Sr2Pt2Cu (space group #71) was studied in r²SCAN, where its 11 component of the elastic stiffness tensor in Voigt notation equals 133 GPa, its 12 component of the elastic stiffness tensor in Voigt notation equals 70.1 GPa, its 13 component of the elastic stiffness tensor in Voigt notation equals 40.9 GPa, its 22 component of the elastic stiffness tensor in Voigt notation equals 143 GPa, its 23 component of the elastic stiffness tensor in Voigt notation equals 44.3 GPa and its 33 component of the elastic stiffness tensor in Voigt notation equals 118 GPa. Within r²SCAN, Sc3Pd4In (space group #166) is found to have a 11 component of the elastic stiffness tensor in Voigt notation of 187 GPa, a 12 component of the elastic stiffness tensor in Voigt notation of 97.9 GPa, a 13 component of the elastic stiffness tensor in Voigt notation of 90.2 GPa, a 33 component of the elastic stiffness tensor in Voigt notation of 187 GPa, a 44 component of the elastic stiffness tensor in Voigt notation of 35.4 GPa and a 14 component of the elastic stiffness tensor in Voigt notation of -10.3 GPa.